Calculations on intermetallic ScHf5 in P-62m, no. 189 with DFT-r2SCAN yield an exothermicity of the reaction with Mg(s) of 0.07 eV per Mg atom and a mass of Mg taken up in step 1 relative to initial sample mass of 1.7 %.